Computed values

Formula; Symmetry; Method; zz component of the Ca electric-field-gradient tensor in its principal axis system [×10²¹ V/m²]; (Vxx − Vyy)/Vzz at the Ca site; Ca NQCC (absolute value) [MHz]; Highest nuclear quadrupole resonance frequency of calcium [MHz]; zz component of the Ge electric-field-gradient tensor in its principal axis system [×10²¹ V/m²]; zz component of the O electric-field-gradient tensor in its principal axis system [×10²¹ V/m²]
Ca6Ge2ON; Fm-3m; r2SCAN; -6.93; 0.00; 6.83; 1.46; 0.00; 0.00